Compound & Space group & System & Functional & Lowest zone-centre optic mode frequency (negative when imaginary) [cm⁻¹] \\
\hline
Mg3N2 & P6_3/mmc & -2.25% equibiaxial strain in (0001), other strain components zero & r2SCAN & 142.0 \\